formula, space group, method, result
tetragonal CuCdZnO3, P4mm, r2SCAN+rVV10, unit-cell volume (Z = 2) 149.9 Å³
B2 GaRu, -, r²SCAN, unit cell volume 27.03 Å³; number of formula units Z 1
rhombohedral CsIBr2, R-3m, PBEsol, "unit cell volume (hexagonal axes, 12 atoms) 460.9 Å³"
hexagonal ordered Ba1.5Sr1.5BPO3, P-6m2, MS-PBEl, volume of the unit cell 341.2 Å³; number of atoms in the cell 16
Rb, P63/mmc, r²SCAN, unit-cell volume (6 atoms) 572.2 Å³
orthorhombic In3Sc7, Immm, PBEsol, unit cell volume (20 atoms) 448.2 Å³
orthorhombic ScFeGeSe5, Cmce, r2SCAN+rVV10, volume of the unit cell (64 atoms) 1668 Å³
monoclinic PdYLa, P2_1/c, r²SCAN, volume of the conventional unit cell 342.6 Å³; number of formula units Z 4
LiInS2, Pna21, PBE+D3, volume of the unit cell (16 atoms) 355.8 Å³
cubic Co8Mn3ScSi4, Pm-3m, r²SCAN, cell volume V (Z = 1) 180.0 Å³
rhombohedral Cd3Ag6Sb4Se9S3, R3, r2SCANh, "unit cell volume (hexagonal axes, 75 atoms) 2067 Å³"
monoclinic Bi8Ag7LiK8Cl40, C2, HSEsol, unit cell volume (Z = 2) 3922 Å³
A-type Pu2O3, -, MACE-MPA-0 (machine-learned potential), unit-cell volume (5 atoms) 73.94 Å³
Rb3AgMg2Cl8, P-3m1, r2SCAN+rVV10, unit cell volume (Z = 1) 408.7 Å³
Sr2Ni16Al, R3m, r²SCAN, unit cell volume (hexagonal axes) 737.6 Å³; number of formula units Z 3
monoclinic C11H9NO4, P2_1, r2SCAN+rVV10, cell volume V (50 atoms) 467.5 Å³
rhombohedral Bi2Te3, R-3m, r2SCAN+D4, "volume of the conventional unit cell (hexagonal axes, 15 atoms) 531.3 Å³"
tetragonal CrTeO6, P4/mmm, LAK, cell volume (Z = 1) 100.8 Å³
cubic TcCs2Br6, Fm-3m, PBEsol, conventional cell volume (Z = 4) 1153 Å³; volume per atom 32.04 Å³
tetragonal Ga2Zn2Eu, P4/nmm, PET-OMat-S (machine-learned potential), cell volume V 200.1 Å³; number of atoms in the cell 10
In3Al2P5, Imm2, PBEsol, cell volume V 464.6 Å³; number of formula units Z 2
orthorhombic Co4CaSrGe4, Cmmm, HSEsol, unit cell volume 319.5 Å³; number of formula units Z 2
trigonal ordered Mg0.75Zn0.25O, P3m1, r²SCAN, unit cell volume (8 atoms) 94.59 Å³
orthorhombic RuB2, -, vdW-DF, cell volume 56.37 Å³; number of atoms in the cell 6; volume per atom 9.394 Å³
tetragonal ZnMgCa2, P4/mmm, r²SCAN, unit-cell volume 110.8 Å³; number of formula units Z 1
Ti2VSe6, C2/m, rev-vdW-DF2, cell volume V 387.0 Å³; number of formula units Z 2
rhombohedral ordered HgTe0.5S0.5, R3m, r2SCAN+rVV10, unit cell volume (hexagonal axes) 360.8 Å³; number of atoms in the cell 12
MgZn5SiO8, Immm, SevenNet-0 (machine-learned potential), unit cell volume 310.6 Å³; number of atoms in the cell 30
orthorhombic CoLi3N2, Ibam, r²SCAN, unit cell volume (Z = 4) 214.6 Å³
cubic Al2Y6O, Fm-3m, r²SCAN, cell volume 875.1 Å³; number of formula units Z 4; volume per atom 24.31 Å³
skutterudite CoSb3, -, r2SCAN+D4, cell volume 734.1 Å³; number of formula units Z 8
monoclinic GaInP2, Cm, revPBE+D3(BJ), unit cell volume 541.1 Å³; number of formula units Z 6